DFT results

Mn2AlPt in P4/mmm | LAK (remark: not the ground state) | unit-cell volume 59.96 Å³ | number of atoms in the cell 4